First-principles data

Within r²SCAN+rVV10, Ga2TeSe4 (I4/m) is found to have an EFG V_zz (Se) of -11.4 ×10²¹ V/m² and an electric field gradient asymmetry η at the selenium nucleus of 0.13.